crystal; system; functional; remark; energy barrier to migration along [0 0 1] [eV]
AlN (aluminium nitride); He diffusing interstitially, wurtzite, neutral; RPA+ on r2SCAN's orbitals; this method missed its lab check; 1.78